Simulation summary

[G₀W₀@r2SCAN, with spin-orbit coupling where it matters, averaged at 300 K, over all directions] SrIn2AsP (P21/m, monoclinic): G₀W₀ mean hole effective mass mh* = 0.66 m_0